DFT results

formula, symmetry, functional, net moment per formula unit [μB]
Gd2Al7, "Imma, no. 74", DFT (r2SCAN), 0.00